{"compound": "Co3NiSi8", "space_group": "Pm-3m", "method": "DFT (r2SCAN)", "shear modulus μ [GPa]": 85, "Young's modulus E [GPa]": 223}
{"compound": "La2NiPd3Ga2", "space_group": "P3m1", "method": "DFT (r2SCAN)", "shear modulus μ [GPa]": 31.5, "Young's modulus E [GPa]": 84.7, "Poisson coefficient": 0.34, "volumetric mass density [g/cm³]": 8.22, "bulk modulus of elasticity [GPa]": 87.9, "elastic anisotropy (universal index)": 0.35}
{"compound": "ZnNi3Sr2Ge4", "space_group": "P-4m2", "method": "DFT (r2SCAN)", "shear modulus μ [GPa]": 47.3, "Young's modulus E [GPa]": 121, "Poisson coefficient": 0.28, "volumetric mass density [g/cm³]": 6.61, "bulk modulus of elasticity [GPa]": 90.0, "elastic anisotropy (universal index)": 0.36}
{"compound": "GaZn2Pd4Mg", "space_group": "P4/mmm", "method": "DFT (r2SCAN)", "shear modulus μ [GPa]": 44.4, "Young's modulus E [GPa]": 121, "Poisson coefficient": 0.36, "volumetric mass density [g/cm³]": 9.35, "bulk modulus of elasticity [GPa]": 143, "elastic anisotropy (universal index)": 2.8}
{"compound": "CrTiB2", "space_group": "Amm2", "method": "DFT (r2SCAN)", "shear modulus μ [GPa]": 225, "Young's modulus E [GPa]": 524, "Poisson coefficient": 0.17, "volumetric mass density [g/cm³]": 5.46, "bulk modulus of elasticity [GPa]": 262, "elastic anisotropy (universal index)": 0.10}
{"compound": "Ni6Ca2GeC", "space_group": "R-3m", "method": "DFT (r2SCAN)", "shear modulus μ [GPa]": 56.4, "Young's modulus E [GPa]": 148, "Poisson coefficient": 0.31, "volumetric mass density [g/cm³]": 6.18, "bulk modulus of elasticity [GPa]": 132, "elastic anisotropy (universal index)": 0.39}
{"compound": "IrNiSe4", "space_group": "P2/m", "method": "r²SCAN+rVV10", "shear modulus μ [GPa]": 31.0, "Young's modulus E [GPa]": 81.0, "Poisson coefficient": 0.30, "volumetric mass density [g/cm³]": 8.26, "bulk modulus of elasticity [GPa]": 60.4, "elastic anisotropy (universal index)": 2.4}
{"compound": "Ga6MgCa5", "space_group": "Immm", "method": "DFT (r2SCAN)", "shear modulus μ [GPa]": 27.2, "Young's modulus E [GPa]": 67.6, "Poisson coefficient": 0.24, "volumetric mass density [g/cm³]": 3.84, "bulk modulus of elasticity [GPa]": 43.6, "elastic anisotropy (universal index)": 1.4}
{"compound": "In2La4O", "space_group": "I4/mmm", "method": "DFT (r2SCAN)", "shear modulus μ [GPa]": 26.4, "Young's modulus E [GPa]": 68.4, "Poisson coefficient": 0.30, "volumetric mass density [g/cm³]": 6.27, "bulk modulus of elasticity [GPa]": 55.3, "elastic anisotropy (universal index)": 0.54}
{"compound": "Si5As6O25", "space_group": "P-1", "method": "DFT (r2SCAN)", "shear modulus μ [GPa]": 53, "Young's modulus E [GPa]": 129}
{"compound": "CaCr2O6", "space_group": "C2/m", "method": "r²SCAN+U", "shear modulus μ [GPa]": 29.5, "Young's modulus E [GPa]": 70.3, "Poisson coefficient": 0.19, "volumetric mass density [g/cm³]": 3.13, "bulk modulus of elasticity [GPa]": 28.8, "elastic anisotropy (universal index)": 5.4}
{"compound": "Zr2Y2O2N2I3F", "space_group": "C2/m", "method": "r²SCAN+rVV10", "shear modulus μ [GPa]": 26, "Young's modulus E [GPa]": 65}
{"compound": "RhFeMnSi", "space_group": "F-43m", "method": "DFT (r2SCAN)", "shear modulus μ [GPa]": 92.1, "Young's modulus E [GPa]": 237, "Poisson coefficient": 0.29, "volumetric mass density [g/cm³]": 8.23, "bulk modulus of elasticity [GPa]": 184, "elastic anisotropy (universal index)": 0.58}
{"compound": "Rh2Al", "space_group": "Cmcm", "method": "DFT (r2SCAN)", "shear modulus μ [GPa]": 84.0, "Young's modulus E [GPa]": 224, "Poisson coefficient": 0.33, "volumetric mass density [g/cm³]": 9.55, "bulk modulus of elasticity [GPa]": 226, "elastic anisotropy (universal index)": 1.3}
{"compound": "FeIr", "space_group": "R-3m", "method": "DFT (r2SCAN)", "shear modulus μ [GPa]": 135, "Young's modulus E [GPa]": 344}
{"compound": "In2Co4SrGe4", "space_group": "I-42m", "method": "DFT (r2SCAN)", "shear modulus μ [GPa]": 79.1, "Young's modulus E [GPa]": 194, "Poisson coefficient": 0.23, "volumetric mass density [g/cm³]": 7.67, "bulk modulus of elasticity [GPa]": 120, "elastic anisotropy (universal index)": 0.15}
{"compound": "LuCoGa5", "space_group": "P4/mmm", "method": "DFT (r2SCAN)", "shear modulus μ [GPa]": 61.1, "Young's modulus E [GPa]": 153}
{"compound": "ZrYSb2", "space_group": "R-3m", "method": "r²SCAN+rVV10", "shear modulus μ [GPa]": 44.1, "Young's modulus E [GPa]": 112, "Poisson coefficient": 0.27, "volumetric mass density [g/cm³]": 6.55, "bulk modulus of elasticity [GPa]": 81.8, "elastic anisotropy (universal index)": 2.2}
{"compound": "Mg3Ti4P6O24", "space_group": "P-1", "method": "r²SCAN+U", "shear modulus μ [GPa]": 61.7, "Young's modulus E [GPa]": 157, "Poisson coefficient": 0.27, "volumetric mass density [g/cm³]": 3.31, "bulk modulus of elasticity [GPa]": 114, "elastic anisotropy (universal index)": 0.48}
{"compound": "Sc4NiAu2Zn", "space_group": "R-3m", "method": "DFT (r2SCAN)", "shear modulus μ [GPa]": 41.7, "Young's modulus E [GPa]": 111, "Poisson coefficient": 0.33, "volumetric mass density [g/cm³]": 7.93, "bulk modulus of elasticity [GPa]": 107, "elastic anisotropy (universal index)": 0.35}
{"compound": "ZnZr4P", "space_group": "P4/mcc", "method": "DFT (r2SCAN)", "shear modulus μ [GPa]": 64.7, "Young's modulus E [GPa]": 165, "Poisson coefficient": 0.27, "volumetric mass density [g/cm³]": 6.63, "bulk modulus of elasticity [GPa]": 121, "elastic anisotropy (universal index)": 0.47}
{"compound": "La10Si8O3", "space_group": "P6/mmm", "method": "DFT (r2SCAN)", "shear modulus μ [GPa]": 51, "Young's modulus E [GPa]": 127}
{"compound": "Bi2Ba3Se6", "space_group": "C2/m", "method": "r²SCAN+rVV10", "shear modulus μ [GPa]": 20, "Young's modulus E [GPa]": 53}
{"compound": "Al4Co5Mn", "space_group": "P4/mmm", "method": "DFT (r2SCAN)", "shear modulus μ [GPa]": 123, "Young's modulus E [GPa]": 301}
{"compound": "Ge2Sb2O9", "space_group": "C2/c", "method": "DFT (r2SCAN)", "shear modulus μ [GPa]": 111, "Young's modulus E [GPa]": 277}
{"compound": "AuIr2Ti3", "space_group": "P4/mmm", "method": "DFT (r2SCAN)", "shear modulus μ [GPa]": 78.8, "Young's modulus E [GPa]": 209, "Poisson coefficient": 0.32, "volumetric mass density [g/cm³]": 12.9, "bulk modulus of elasticity [GPa]": 197, "elastic anisotropy (universal index)": 0.45}
{"compound": "Nb5Si3", "space_group": "I4/mcm", "method": "DFT (r2SCAN)", "shear modulus μ [GPa]": 134, "Young's modulus E [GPa]": 330, "Poisson coefficient": 0.23, "volumetric mass density [g/cm³]": 7.07, "bulk modulus of elasticity [GPa]": 205, "elastic anisotropy (universal index)": 0.03, "observed": "Young's modulus = 330 GPa, density = 7.16 g/cm³"}
{"compound": "AlPt3O8", "space_group": "R-3m", "method": "r²SCAN+rVV10", "shear modulus μ [GPa]": 48.1, "Young's modulus E [GPa]": 122, "Poisson coefficient": 0.27, "volumetric mass density [g/cm³]": 8.99, "bulk modulus of elasticity [GPa]": 54.2, "elastic anisotropy (universal index)": 8.5}
{"compound": "LiCa2Mn2P3", "space_group": "P63/mmc", "method": "DFT (r2SCAN)", "shear modulus μ [GPa]": 46, "Young's modulus E [GPa]": 111}
{"compound": "GaCsP2", "space_group": "P2_12_12_1", "method": "DFT (r2SCAN)", "shear modulus μ [GPa]": 21, "Young's modulus E [GPa]": 52}
{"compound": "AgK5I4", "space_group": "I4/mmm", "method": "DFT (r2SCAN)", "shear modulus μ [GPa]": 6, "Young's modulus E [GPa]": 16}
{"compound": "LuTlS2", "space_group": "R-3m", "method": "DFT (r2SCAN)", "shear modulus μ [GPa]": 31, "Young's modulus E [GPa]": 78}